Within r²SCAN, B1 F4 Rb1 (Pnma) is found to have a square root of the a-axis mean-square displacement of F at 298 K of 0.220 Å, a b-axis RMS displacement of F at 298 K of 0.215 Å and a root-mean-square displacement of fluorine along the c axis at 298 K of 0.215 Å. Within r²SCAN, Ag1 Ga1 Se4 Zn2 (I$\bar{4}$2m) is found to have a maximum longitudinal piezoelectric stress coefficient of 0.04 C/m², a longitudinal d$_{max}$ of 0.6 pC/N, a max. shear d coefficient of 2.0 pC/N, a magnitude of the hydrostatic piezoelectric coefficient d$_{h}$ of 0.0 pC/N, a maximum g$_{33}$ over all directions of 7.1 mV m/N and a maximum thickness-mode electromechanical coupling coefficient k_t² of 0.0 %. trigonal SrMg$_{2}$As$_{2}$(10$\bar{1}$1)/cubic InP(110) was studied in r²SCAN+rVV10, where its ideal work of separation equals 0.524 J m⁻², its minimum interfacial distance equals 2.46 Å and its interface dipole barrier equals -1.31 eV. Within r²SCAN, Al8 Bi1 P7 (F$\bar{4}$3m) is found to have a lattice contribution to the thermal conductivity along a at 300 K (Boltzmann transport, r2SCAN functional) of 33.14 W/(m·K), a b-axis lattice thermal conductivity at 300 K from the Boltzmann transport equation with r2SCAN of 33.14 W/(m·K), a r2SCAN BTE lattice thermal conductivity along c at 300 K of 33.14 W/(m·K), a MFP below which phonons contribute 50% of κ$_{lat}$ at 300 K (r²SCAN, BTE) of 96.9 nm, a κ$_{L}$ (avg., isotopically pure, 300 K, r2SCAN-BTE) of 33.14 W/(m·K) and a four-phonon contribution to the total scattering rate of heat-carrying phonons at 300 K (BTE, r2SCAN) of 6.9 %. Within r²SCAN+rVV10, Ag2 Mg1 Sn1 Te4 (I$\bar{4}$) is found to have an elastic stiffness C11 of 52.6 GPa, an elastic stiffness C12 of 37.5 GPa, an elastic stiffness C13 of 37.7 GPa, an elastic stiffness C33 of 52.0 GPa, an elastic stiffness C44 of 17.7 GPa and an elastic stiffness C66 of 18.1 GPa. A F$_{O}$-V$_{O}$ pair in O1 Zn1 was studied in HSE06 (remark: shallow levels aren't counted), where its highest charge state in which the defect is stable equals 3 e and its minimum stable defect charge q equals 1 e. C15 CuBe$_{2}$ was studied in r²SCAN, where its interstitial electron count per f.u. equals 2.14. tetragonal CuGaSe$_{2}$(110) contacted by cubic Sc$_{3}$InN(110) was studied in r²SCAN+rVV10 with HSE06 band edges (remark: this method failed a lab check: a barrier's change between two metals on one substrate), where its E$_{c}$ − E$_{F}$ at the interface equals 0.57 eV and its E$_{F}$ − E$_{v}$ at the interface equals 0.80 eV. Al2 Cu1 Ti1 (P4/mmm) was studied in PBEsol, where its Θ$_{D}$ (elastic) equals 556.5 K. Within r²SCAN, a (100)-oriented surface of Ge2 Sr1 (Pnma) (outermost layer Sr, subsurface Ge) is found to have a surface energy of 0.57 J m⁻². Within r²SCAN, Cu4 Ni1 Sc1 (F$\bar{4}$3m) is found to have an absorption cross section per particle volume (C$_{abs}$/V) for a small sphere immersed in water, 400 to 700 nm of 17 μm²/μm³ and an absorption cross section per particle volume (C$_{abs}$/V) for a small sphere immersed in water, 700 to 1350 nm of 4.9 μm²/μm³. Within HSE06 with r²SCAN's spin-orbit shift, MgCl2 on ZrSe3 is found to have a calculated bandgap of ZrSe$_{3}$ of 1.22 eV and a calculated bandgap of MgCl$_{2}$ of 7.44 eV.